Calculated properties

| Crystal | Space group | System | Functional | Result |
|---|---|---|---|---|
| Cs2SrCo3F12 | C2/m | - | r²SCAN+U | DOS effective mass md* of the conduction band 20 m0; effective density of states for electrons at T = 300 K 2.3e+21 cm⁻³; energy distance to the next-lowest conduction band with the same spin orientation 0.05 eV; energy separation to the opposite-spin conduction band minimum 0.03 eV; hole DOS mass mdh 16 m0; effective density of states at the valence band edge at 300 K 1.5e+21 cm⁻³ |
| Ir2CuZn intermetallic | No. 99 | under uniaxial strain of +1.5% in the [100] direction | DFT (PBEsol) | lowest zone-centre optic mode frequency (negative when imaginary) 114.2 cm^-1 |
| Pd2CuIn intermetallic | No. 123 | - | DFT (r2SCAN) | electronic DOS at the Fermi energy 0.23 per eV per atom |
| ordered Mg0.5Cd0.5Te | No. 164 | 1/1 superlattice | M05-2X | theoretical band gap Eg 3.06 eV |
| germanium(oP32) | - | - | DFT (r2SCAN) | Ge–Ge nearest-neighbor distance 2.41 Å |
| MnCo8 intermetallic | No. 139 | - | DFT (r2SCAN) | d(log moment)/d(log volume) 0.48; bulk modulus 191 GPa |
| Co2MnSn intermetallic | No. 225 | - | r²SCAN+DMFT at 600 K with a fixed double counting, paramagnetic | DMFT spectral gap in the paramagnetic state 0.0 eV; largest DMFT instantaneous local moment m_inst along the spin quantisation axis 3.69 μ_B; largest PM-state long-lived site magnetic moment along one axis calculated with DMFT 3.53 μ_B |
| ZrAl4C4 (zirconium aluminum carbide) | No. 164 | - | Meep, on r²SCAN | WGP extinction ratio at 365 nm 7.5 dB; WGP transmittance at 365 nm 83 % |
| LaHfFe10 intermetallic | No. 47 | - | DFT (r2SCAN) | abs(m_spin) on La (SOC) 0.30 μ_B; abs(m_spin) on Hf (SOC) 0.53 μ_B; net spin moment with SOC 23.76 μB per formula unit |
| LaI2F | No. 160 | - | r²SCAN shifted to the HSE06 gap with spin–orbit coupling | real part of the refractive index at 589 nm with the electric field perpendicular to c 2.14; refractive index for 589 nm light polarised parallel to the c-axis 2.20 |
| NaZnMoO4(OH) | Pnma | - | hybrid DFT (HSE06) | theoretical direct band gap 4.92 eV; theoretical band gap with SOC 4.71 eV |
| SrVO3 (strontium vanadium oxide) | No. 2 | at a temperature of 300 K | r²SCAN+U | frequency below which phonons contribute 50% of κL in 100 nm grains 76 cm^-1; frequency below which phonons contribute 90% of κL in 100 nm grains 519 cm^-1 |
| Mg11Ir2 intermetallic | No. 217 | - | DFT (r2SCAN) | ΔHf -0.24 eV atom⁻¹ |
| YInTeO6 | No. 163 | - | DFT (r2SCAN) | average self-force constant of Y 181 N/m; average self-force constant of In 298 N/m; average self-force constant of Te 747 N/m; average self-force constant of O 221 N/m |
| Ge3NbN5 | No. 164 | - | DFT (r2SCAN) | shear modulus μ 56 GPa; modulus of elasticity 139 GPa |
| AsSBr | No. 14 | - | r²SCAN+rVV10 | occupied Br 4p band center relative to the valence band maximum -2.09 eV |